Computed values

| Compound | Space group | Method | Remark | Result |
|---|---|---|---|---|
| Hf3Pd4Bi4 | Amm2 | r2SCAN meta-GGA | - | volume of the conventional unit cell 529.5 Å³; number of atoms in the cell 22; volume per atom 24.07 Å³ |
| rhombohedral In | R-3m | DFT (PBE) | - | unit cell volume (hexagonal axes, 3 atoms) 83.79 Å³ |
| TlBiSe2 | C2/m | PET-OMAD-S (machine-learned potential) | - | unit cell volume (8 atoms) 228.9 Å³; volume per atom 28.61 Å³ |
| PtS-type PtO | - | MACE-MPA-0 (machine-learned potential) | doubtful: it relaxed to a cell whose proportions differ from the given one's by over 8% | cell volume 51.25 Å³; number of formula units Z 2 |
| cubic Ge3N4 | I-43d | r²SCAN+D3(BJ) | - | unit-cell volume (Z = 4) 312.7 Å³ |
| orthorhombic CoHfGe | Pnma | r2SCAN meta-GGA | - | volume of the unit cell 178.5 Å³; number of formula units Z 4 |
| CsCl-type InRh | - | SevenNet-0 (machine-learned potential) | - | unit cell volume 34.07 Å³; number of atoms in the cell 2; volume per atom 17.04 Å³ |
| monoclinic Al2Ga5InAs8 | Pm | DFT (PBEsol) | - | unit cell volume 374.1 Å³; number of formula units Z 1; volume per atom 23.38 Å³ |
| tetragonal Ru8Nb3Ti | P-4m2 | MACE-MPA-0 (machine-learned potential) | - | conventional cell volume 186.0 Å³; number of formula units Z 1 |
| tetragonal Pt5PdFe2 | I4/mmm | EAM (force field) | not the ground state | cell volume V 222.2 Å³; number of formula units Z 2; volume per atom 13.88 Å³ |
| monoclinic Ga4BaSe7 | Pc | revPBE | - | cell volume (Z = 2) 701.0 Å³ |
| tetragonal Pt3Hf5 | P-4m2 | DFT (PBEsol) | - | unit cell volume 145.5 Å³; number of atoms in the cell 8 |